DFT results

Crystal & Symmetry & Method & Remark & Weiss constant θ [K] \\
\hline
Mn$_3$Ru & Cmcm, No. 63 & DFT-r2SCAN & - & -2030 \\
Y$_2$TiVO$_6$ & P2$_1$/c, No. 14 & r2SCAN+U & - & -2.5 \\
Ti$_3$Mn$_2$Co & P4/mmm, No. 123 & DFT-r2SCAN & - & 692 \\
BaAg$_2$AlF$_8$ & P$\bar{1}$, No. 2 & DFT-r2SCAN & - & 307 \\
KWF6 & P-1 & r2SCAN+U & - & -0.52 \\
Ba$_3$Cr$_2$MoO$_9$ & P6$_3$/mmc, No. 194 & DFT-r2SCAN & - & -408 \\
BaCo(CO3)F2 & P63 & r2SCAN+U & - & -21 \\
infinite-layer SrCuO$_2$ & P4/mmm, No. 123 & DFT-r2SCAN & The state that began with all its spins parallel has lost its moments, and lies 29 meV per spin above this order in r2SCAN, which is far less than parallel spins do in the model. So its spins don't follow the model, and none of these values can be relied on & -385 \\